First-principles data

In3BP3As in R3m, no. 160 by SOGGA -> unit cell volume (hexagonal axes) 534.4 Å³, number of atoms in the cell 24
Pr2Ni12As7 in P-6 by PBE -> unit cell volume (21 atoms) 299.0 Å³
α-cristobalite silica by PBE -> unit cell volume 179.0 Å³, number of formula units Z 4, volume per atom 14.92 Å³
intermetallic MnNiAl2 in P4/mmm, no. 123 by r²SCAN -> unit cell volume (4 atoms) 50.72 Å³
Ba2SrTi3O9 (barium strontium titanium oxide) in Amm2, no. 38 by rigid-ion Morse (force field) (remark: doubtful) -> unit cell volume (30 atoms) 377.3 Å³, volume per atom 12.58 Å³
HfWO4 (hafnium tungsten oxide) in Cmmm, no. 65 by PBEsol -> unit cell volume (Z = 2) 142.2 Å³
intermetallic Pt2PdZn4 in I4/mmm, no. 139 by optB86b-vdW -> unit cell volume (Z = 2) 219.2 Å³
Cd5SeTe4 in I-4, no. 82 by PET-OMAD-S (machine-learned potential) -> unit cell volume 658.8 Å³, number of formula units Z 2
AlAsO4 in P2/c by HSE06 -> unit cell volume (Z = 2) 104.9 Å³, volume per atom 8.741 Å³
LaEuTi2O6 (lanthanum europium titanium oxide) in P4/mmm, no. 123 by PBEsol -> unit cell volume 118.2 Å³, number of atoms in the cell 10
CoFeF6 in P21 by r2SCAN+U -> unit cell volume (Z = 2) 191.5 Å³, volume per atom 11.97 Å³
Cs2ZnSiTe4 in I-42m, no. 121 by N12 -> unit cell volume 589.4 Å³, number of formula units Z 2
BaBiInWO6 in P21/m, no. 11 by r²SCAN -> unit cell volume 314.0 Å³, number of formula units Z 2
chalcopyrite silver thiogallate by PET-OMat-S+D3(BJ) (machine-learned potential) -> unit cell volume 339.8 Å³, number of formula units Z 4
intermetallic Ni4Ga4Sn in P4/nmm, no. 129 by r²SCAN -> unit cell volume 243.0 Å³, number of atoms in the cell 18
barium zinc fluoride in Cmc21, no. 36 by PBEsol -> unit cell volume 354.0 Å³, number of atoms in the cell 24
ZnIn2SnSb4 (zinc indium tin antimonide) in Fmm2, no. 42 by PET-OMAD-S+D3(BJ) (machine-learned potential) -> unit cell volume 1010 Å³, number of atoms in the cell 32
In2SnSe5 in P1 by r2SCAN+rVV10 -> unit cell volume 255.7 Å³, number of formula units Z 1
Be2Zn3SeTe4 in Imm2 by PET-MAD-S 1.6 (machine-learned potential) -> unit cell volume (Z = 2) 498.5 Å³
VSI in P21/m, no. 11 by r2SCAN+rVV10 -> unit cell volume (6 atoms) 153.6 Å³
Cd4SSeTe2 in P3m1, no. 156 by r²SCAN -> unit cell volume 248.2 Å³, number of formula units Z 1, volume per atom 31.02 Å³
intermetallic NiAg2CuIr3 in Cm, no. 8 by MACE-MPA-0 (machine-learned potential) -> unit cell volume (Z = 2) 201.6 Å³
Pb2Cd2Se3S in I4/mmm, no. 139 by LDA -> unit cell volume 383.1 Å³, number of formula units Z 2
intermetallic NdCo4Ga in P6/mmm, no. 191 by PBE -> unit cell volume (Z = 3) 264.4 Å³
Ru2NiAl3 in P4/mmm by mBEEF -> unit cell volume 75.95 Å³, number of formula units Z 1
ordered Sn0.5Ge0.5Te in P4/mmm, no. 123 by PBE -> unit cell volume 120.4 Å³, number of atoms in the cell 4
YCu5O4 (yttrium copper oxide) in P2/c, no. 13 by r²SCAN -> unit cell volume 263.8 Å³, number of atoms in the cell 20
In3S4 in P-43m by r2SCAN+rVV10 -> unit cell volume (Z = 1) 189.5 Å³
intermetallic Ru3Pt5 in P4/mmm, no. 123 by r²SCAN -> unit cell volume 117.0 Å³, number of atoms in the cell 8, volume per atom 14.62 Å³
Pt3GaGe5 (platinum gallium germanide) in Imm2, no. 44 by r²SCAN -> unit cell volume 322.6 Å³, number of formula units Z 2
La4O4Br3Cl in Amm2, no. 38 by HSE06 -> unit cell volume 514.6 Å³, number of formula units Z 2
Zr3Si2 (zirconium silicide) in P4/mbm, no. 127 by PET-OMat-S (machine-learned potential) -> unit cell volume 187.4 Å³, number of formula units Z 2